DFT results

hafnium titanium nitride Hf2TiN3 [#11], C substitutional on N (next to 5 Hf and 1 Ti), substituted fraction x = 1/12 | DFT-HSE06 (remark: doubtful: it includes the strain energy of another functional's geometry) | ΔE_sub: 1.1 eV
K2SiAs2 [#72], Se substitutional on As, substituted fraction x = 1/12 | PBEsol+D3(BJ) (remark: doubtful: it includes the strain energy of another functional's geometry) | ΔE_sub: -0.1 eV
hafnium niobium aluminum carbide Hf4Nb2Al3C3 [#15], In substitutional on Al (site 2 of 2), substituted fraction x = 1/6 | DFT-HSE06 | ΔE_sub: 0.2 eV
Au3Cu intermetallic [#221], Ge substitutional on Cu, substituted fraction x = 1/8 | DFT-r2SCAN | ΔE_sub: 0.9 eV